DFT results

magnesium tetraphosphide (001) (space group P21/c), terminated by half a plane of P over Mg, from the bulk band edges by HSE06 → surface electron affinity (EA) 3.8 eV
copper zinc germanium selenide (110) (space group I-4), terminated by CuZnSe2 over CuGeSe2, from the bulk band edges by r2SCAN → surface electron affinity (EA) 5.3 eV
InRhO3 (space group Pnma), (001) surface, ending in 2 O over O, from the bulk band edges by r2SCAN → surface electron affinity (EA) 3.9 eV
SnPbTe2 (100) (space group P4/mmm), terminated by half a plane of PbTe over SnTe, from the bulk band edges by r2SCAN+rVV10 → surface electron affinity (EA) 3.7 eV
Tutton salt Cs2Fe(SO4)2·6H2O (10-2), terminated by half a plane of H over half a plane of H and H, from the bulk band edges by r2SCAN+U → surface electron affinity (EA) 0.9 eV
mawbyite (PbFe2As2O10H2), (20-1) surface plane, terminated by half a plane of PbFe2 over 2 O, from the bulk band edges by HSE06 → surface electron affinity (EA) 4.8 eV
InSb3S6 (100) (space group P21/m), terminated by S over Sb, from the bulk band edges by HSE06 → surface electron affinity (EA) 3.8 eV
Ti2ZrPb3O9 (100) (space group Pmm2), terminated by ZrTi2O6 over Pb3O3, from the bulk band edges by r2SCAN → surface electron affinity (EA) 2.9 eV
clathrate-I silicon (110), terminated by Si over Si and 2 Si, from the bulk band edges by r2SCAN → surface electron affinity (EA) 4.2 eV [measured: Si (cubic, Fd-3m): surface electron affinity = 4.05 eV]
SrFeF5 (space group P21/c), (001) surface, ending in F over F and F, from the bulk band edges by HSE06 → surface electron affinity (EA) 4.8 eV
langasite-type CTAS (10-10), terminated by O over Ca, from the bulk band edges by r2SCAN → surface electron affinity (EA) 2.6 eV
TlNaK2O3 (100) (space group P21/c), terminated by K over Na, from the bulk band edges by HSE06 → surface electron affinity (EA) 1.4 eV